Compound & Space group & Case & Theory & Remark & Result \\
\hline
tetragonal scheelite BiVO4 & I41/a & Ce on Bi's site, in the growth that favours it most & r²SCAN with HSE06 band edges & - & E$_f$(q = +1, E$_F$ = E$_{VBM}$) -1.67 eV; E$_f$(q = 0, E$_F$ = E$_{VBM}$) 0.20 eV; E$_f$(q = -1, E$_F$ = E$_{VBM}$) 3.55 eV \\
PrMn$_2$SiGe & Cmcm & - & MS1 & doubtful: it includes the strain energy of another functional's geometry & energy of mixing ΔE$_{mix}$ (reference states: PrMn$_2$Si$_2$ and PrMn$_2$Ge$_2$, both in space group I4/mmm) 9.969 meV/atom \\
Nb$_5$Mo$_3$ & P4/mmm & (100)-plane biaxial strain: +2% & SevenNet-l3i5 (machine-learned potential) & - & min. optical phonon freq. at Γ (imag. as negative) 44.51 cm⁻¹ \\
Ca$_7$Mg$_6$Si$_{14}$ & P6/mmm & - & r²SCAN & - & free-carrier plasma frequency 2.52 eV; rms electron group velocity at E$_F$ 6.18 ×10⁵ m/s; product of resistivity and mean free path 48.9 ×10⁻¹⁶ Ω m²; lowest plasma frequency ω$_p$ 1.23 eV; largest intraband plasma frequency 3.99 eV; resistivity–mean free path product along the best axis 20.0 ×10⁻¹⁶ Ω m² \\
ordered Sr$_{0.5}$Ca$_{0.5}$Br$_2$ & P2/m & - & r²SCAN+rVV10 shifted to the HSE06 gap & - & n$_∞$ 1.75; high-frequency dielectric constant ε$_∞$ 3.07; real part of the complex refractive index at 589 nm 1.78; static electronic birefringence 0.031; birefringence at 589 nm 0.033; constringence 35 \\
La$_3$FeO$_7$ & Cmcm & - & r²SCAN+U & - & lanthanum 5d density of states at the Fermi energy per eV per lanthanum atom 0.011; lanthanum 4f density of states at the Fermi energy per eV per lanthanum atom 0.018; iron 3d density of states at the Fermi energy per eV per iron atom 0.11; oxygen 2p density of states at the Fermi energy per eV per oxygen atom 0.29 \\
ordered Hg$_{0.5}$Cd$_{0.5}$S$_{0.5}$Se$_{0.5}$ & R3m & - & mBJ & - & theoretical energy band gap 1.0 eV \\
C$_{11}$H$_{11}$FO$_2$ & P2$_1$ & - & r²SCAN+rVV10 & - & electron effective mass for density of states calculations 10 mₑ; effective density of states in the conduction band at 300 K 8.1e+20 cm^-3; energy of the next conduction band above the lowest one 0.23 eV; effective mass of holes 29 mₑ; hole density-of-states effective mass 21 mₑ; effective density of states at the valence band edge at 300 K 2.4e+21 cm^-3 \\
dicalcium plumbide & Pnma & - & r²SCAN & - & upper limit of the phonon spectrum 213 cm⁻¹; phonon band center 118 cm⁻¹; Debye characteristic temperature from the first moment of the phonon spectrum 226 K; width of the largest phonon bandgap 7 cm⁻¹; zero-point energy (ZPE) 21.9 meV/atom; specific heat at constant volume at 298 K 0.252 J/(g K) \\
ZrTi$_2$Ni$_4$Sb$_4$ & I$\bar{4}$2m & 121Sb Mössbauer parameters & r²SCAN & - & mean isomer shift δ with respect to InSb 2.21 mm/s \\
ZrPt$_2$S$_2$Se$_4$ & Cm & - & TASK & - & harmonic average of the effective mass of holes over crystal directions 1.272 mₑ \\
VGaAl$_2$ & I4/mmm & - & r²SCAN & - & B$_0$ 132 GPa \\